Simulation summary

cubic Li2RhGa in F-43m; PBEsol; magnetization M 0.00 μB per atom
BaYBS4 in C2/m; r2SCAN; ρ 3.725 g/cm3; average distance from each atom to its closest neighbor 2.253 Å; cell length a 14.39 Å; lattice parameter b 6.143 Å; c 7.499 Å; conventional-cell β 100.6 °